We ran PBEsol on FeW7B4 (Amm2, No. 38) (large pair separation) and found that its electronic density of states near the Fermi level (within about 0.4 eV) is 0.590 states/eV per atom, its degree of spin polarisation around EF is -8.40 %, its M_tot per cell is 2.468 Bohr magnetons and its largest local magnetic moment (spin contribution) is 1.127 Bohr magnetons.
We ran r2SCAN on Sc4RhPt2 (R-3m, No. 166) and found that its elastic stiffness constant C11 is 192 GPa, its elastic stiffness constant C12 is 87.3 GPa, its elastic stiffness constant C13 is 93.5 GPa, its elastic stiffness constant C33 is 171 GPa, its elastic stiffness constant C44 is 64.1 GPa and its elastic stiffness constant C14 is 16.0 GPa.